{"formula": "LiLa2AuO2S2", "sg": "P-4m2", "xc": "r²SCAN", "cell volume (8 atoms) [Å³]": 144.1, "volume per atom [Å³]": 18.01}
{"formula": "KPbFe2O3F3", "sg": "Pc", "xc": "r2SCAN+U", "cell volume (Z = 2) [Å³]": 259.2}
{"formula": "InAl5PAs5", "sg": "#8", "xc": "PET-OMat-S (machine-learned potential)", "cell volume [Å³]": 575.1, "number of atoms in the cell": 24}
{"formula": "Mg4SSeTe2", "sg": "P4/mmm", "xc": "GGA-PBE", "cell volume [Å³]": 185.8, "number of formula units Z": 1}
{"formula": "CuZnO2", "sg": "P3m1", "xc": "SevenNet-0 (machine-learned potential)", "cell volume [Å³]": 48.25, "number of formula units Z": 1, "volume per atom [Å³]": 12.06}
{"formula": "ordered Si0.5Ge0.5", "sg": "#156", "xc": "LDA", "cell volume [Å³]": 124.7, "number of atoms in the cell": 6}
{"formula": "RuPdSb", "sg": "#216", "xc": "r²SCAN", "cell volume [Å³]": 221.9, "number of atoms in the cell": 12}
{"formula": "InH2F", "sg": "P4/mmm", "xc": "GGA-PBEsol", "cell volume (Z = 1) [Å³]": 60.95}
{"formula": "Ba3Lu2S6", "sg": "#139", "xc": "PET-OMat-S (machine-learned potential)", "cell volume (22 atoms) [Å³]": 654.9, "volume per atom [Å³]": 29.77}
{"formula": "Ba3Fe2WO9", "sg": "#186", "xc": "r2SCAN+U", "cell volume [Å³]": 409.5, "number of formula units Z": 2, "volume per atom [Å³]": 13.65}
{"formula": "AlN", "xc": "r²SCAN", "cell volume [Å³]": 41.54, "number of formula units Z": 2}
{"formula": "CaYB2O6", "sg": "#148", "xc": "OFR2", "cell volume (hexagonal axes) [Å³]": 364.6, "number of formula units Z": 3}
{"formula": "CaWS4", "sg": "#13", "xc": "GGA-PBEsol", "cell volume [Å³]": 254.8, "number of formula units Z": 2, "volume per atom [Å³]": 21.23}
{"formula": "Mg4In4Sn", "sg": "#139", "xc": "r²SCAN", "cell volume [Å³]": 423.5, "number of atoms in the cell": 18}
{"formula": "NiAsF", "sg": "P2/m", "xc": "r²SCAN", "cell volume (Z = 2) [Å³]": 85.62}
{"formula": "Co4SiGe", "sg": "#31", "xc": "SevenNet-0 (machine-learned potential)", "cell volume [Å³]": 134.6, "number of formula units Z": 2, "volume per atom [Å³]": 11.21}
{"formula": "S2MoO9", "sg": "#123", "xc": "GGA-PBEsol", "cell volume (12 atoms) [Å³]": 140.6}
{"formula": "HfTa2TeO10", "sg": "#119", "xc": "HSE06", "cell volume (Z = 2) [Å³]": 382.5}
{"formula": "Pt", "sg": "Fm-3m", "xc": "GFN1-xTB (tight binding)", "cell volume [Å³]": 69.10, "number of atoms in the cell": 4, "volume per atom [Å³]": 17.27}
{"formula": "Ga7P5As2", "sg": "R3m", "xc": "SevenNet-0 (machine-learned potential)", "cell volume (hexagonal axes, 42 atoms) [Å³]": 906.6}
{"formula": "Cr3Pd", "sg": "#223", "xc": "SCAN+rVV10", "cell volume [Å³]": 96.20, "number of atoms in the cell": 8}
{"formula": "Sc2PdAu3", "sg": "#99", "xc": "PET-OMat-S (machine-learned potential)", "cell volume [Å³]": 110.0, "number of atoms in the cell": 6}
{"formula": "Ba3GaO4F", "sg": "#140", "xc": "vdW-DF3-opt2", "cell volume [Å³]": 606.8, "number of formula units Z": 4}
{"formula": "SrZrCu4Si4", "sg": "#99", "xc": "GGA-PBE", "cell volume (10 atoms) [Å³]": 160.3}
{"formula": "TlYS2", "sg": "#166", "xc": "r²SCAN", "cell volume (hexagonal axes) [Å³]": 314.5, "number of atoms in the cell": 12}
{"formula": "SrIrAs", "sg": "#194", "xc": "rSCAN", "cell volume (6 atoms) [Å³]": 139.7}
{"formula": "Nb2O5", "sg": "#10", "xc": "GGA-PBEsol", "cell volume [Å³]": 96.07, "number of formula units Z": 1}
{"formula": "PbZn5SeTe5", "sg": "#156", "xc": "GGA-PBE", "cell volume (12 atoms) [Å³]": 371.1}
{"formula": "Ca4Ag3AuP4", "sg": "Imm2", "xc": "HSE06", "cell volume (Z = 2) [Å³]": 503.4}
{"formula": "body-centered cubic Na", "xc": "MACE-MPA-0 (machine-learned potential)", "cell volume [Å³]": 73.23, "number of atoms in the cell": 2, "volume per atom [Å³]": 36.62}
{"formula": "MnRuO3(SO4)", "sg": "#2", "xc": "r2SCAN+U+rVV10", "cell volume (40 atoms) [Å³]": 456.0, "volume per atom [Å³]": 11.40}
{"formula": "Te", "sg": "P3121", "xc": "PET-OMat-S+D3(BJ) (machine-learned potential)", "cell volume [Å³]": 98.21, "number of atoms in the cell": 3}